vdW-DF2 predicts that B2 YIn in Pm-3m has a unit cell volume (Z = 1) of 57.37 Å³ and a volume per atom of 28.69 Å³.

PET-OMat-S (machine-learned potential) predicts that orthorhombic Fe1 Ni1 Pt2 in Pmmm has a unit cell volume (4 atoms) of 52.66 Å³.

DFT (r2SCAN) gives ZrZnGa2 in P4/mmm a cell volume of 66.07 Å³, a number of atoms in the cell of 4 and a volume per atom of 16.52 Å³.

r2SCAN+rVV10 gives orthorhombic Cu1 Fe3 in Cmcm a unit cell volume of 187.0 Å³ and a number of atoms in the cell of 16.

r2SCAN+rVV10 predicts that triclinic As1 H7 Si7 in P1 has a unit cell volume (15 atoms) of 229.8 Å³.

DFT (r2SCAN) predicts that tetragonal Ge1 Nb4 Sc4 Sn3 in I4mm has a cell volume of 503.3 Å³ and a number of formula units Z of 2.

r2SCANh gives anti-Ruddlesden–Popper Ba₄As₂O a volume of the conventional unit cell of 460.0 Å³ and a number of atoms in the cell of 14.

hybrid DFT (HSE06) predicts that TiWIr6 in P-6m2 has a cell volume (8 atoms) of 113.3 Å³ and a volume per atom of 14.16 Å³.

mBEEF gives cubic As4 Pb3 in P-43m a conventional cell volume of 214.8 Å³ and a number of atoms in the cell of 7.

DFT (r2SCAN) gives tetragonal Au1 Sb1 Th1 in P4/nmm a unit-cell volume of 164.9 Å³ and a number of formula units Z of 2.

hybrid DFT (HSE06) predicts that tetragonal Ag1 Ga2 K1 S4 in I-42m has a volume of the unit cell of 384.9 Å³ and a number of atoms in the cell of 16.

MS-PBEl gives tetragonal Al2 Ni1 Ru2 in P4/m a unit cell volume of 128.2 Å³ and a number of atoms in the cell of 10.

N12 gives tetragonal O4 Si1 Sr2 in I4/mmm a cell volume (14 atoms) of 164.6 Å³.

SCC-DFTB (tight binding) predicts that β-tin Si in I41/amd has a unit cell volume (4 atoms) of 66.31 Å³.

DFT (PBEsol) predicts that rock-salt LiCl in Fm-3m has a unit cell volume of 129.8 Å³, a number of formula units Z of 4 and a volume per atom of 16.22 Å³.

DFT (r2SCAN) gives Nb4MoFe in P4/mmm a cell volume of 99.18 Å³, a number of atoms in the cell of 6 and a volume per atom of 16.53 Å³.